[r2SCAN+rVV10] BiCa4Te2I [Cmmm, #65]: density = 4.68 g/cm³, energy above competing phases = 21 meV/atom, cohesive energy = 3.87 eV/atom
[DFT-PBE] Ta5Ge2C3 [R-3m]: density = 13.19 g/cm³, energy above competing phases = 25 meV/atom, cohesive energy = 7.67 eV/atom, states at Fermi level = 0.42 per eV per atom
[DFT-r2SCAN] Co5P3O12 [P1, #1]: density = 3.53 g/cm³, cohesive energy = 5.11 eV/atom, states at Fermi level = 0.219 per eV per atom
[DFT-r2SCAN] Cr2AgS4 [R3m, #160]: density = 4.45 g/cm³, energy above competing phases = 72 meV/atom, cohesive energy = 3.82 eV/atom, states at Fermi level = 0.44 per eV per atom
[r2SCAN+rVV10] Pt2Na3RbC4 [P-3m1, #164]: density = 4.83 g/cm³, energy above competing phases = 101 meV/atom, cohesive energy = 4.77 eV/atom
[r2SCAN+rVV10] LaKGeS4 [P21, #4]: density = 3.43 g/cm³, energy above competing phases = -26 meV/atom, cohesive energy = 4.60 eV/atom
[DFT-r2SCAN] PtIr2OsSi4 [Pm, #6], without spin polarization: density = 12.89 g/cm³, cohesive energy = 6.49 eV/atom, states at Fermi level = 0.22 per eV per atom
[DFT-PBEsol] body-centered cubic vanadium, under biaxial strain of +0.75% in the (110) plane: density = 6.507 g/cm³, mean distance to the nearest neighbour = 2.550 Å, shortest distance from V to its first shell of neighbours = 2.550 Å, longest distance from V to its first shell of neighbours = 2.581 Å, strain normal to the (110) plane = -1.055 % [experiment: unstrained V (bcc, Im-3m): density = 5.98 g/cm³]
[DFT-r2SCAN] AlAuHf [F-43m, #216]: density = 11.01 g/cm³, energy above competing phases = 20 meV/atom, cohesive energy = 5.08 eV/atom
[r2SCAN+rVV10] NaUVO6 [Cmcm]: density = 4.64 g/cm³, energy above competing phases = 18 meV/atom, cohesive energy = 6.09 eV/atom
[DFT-r2SCAN] NiTeS [C2/m, #12]: density = 6.21 g/cm³, energy above competing phases = 70 meV/atom, cohesive energy = 3.56 eV/atom, states at Fermi level = 0.47 per eV per atom
[DFT-PBEsol] Au2LiCsS2 [Cmme, #67]: density = 6.68 g/cm³
[DFT-r2SCAN] RbNaMg2F6 [Amm2]: density = 3.57 g/cm³, cohesive energy = 4.55 eV/atom
[r2SCAN+rVV10] HgMn2Te2 [I4/mmm]: density = 6.44 g/cm³, energy above competing phases = 53 meV/atom, cohesive energy = 2.94 eV/atom
[r2SCAN+U] Mn4Rb2O3F9 [R3, #146]: density = 3.84 g/cm³, energy above competing phases = 47 meV/atom
[DFT-r2SCAN] cubic K2SiH6 [Fm-3m]: density = 1.60 g/cm³, energy above competing phases = -84 meV/atom, cohesive energy = 2.52 eV/atom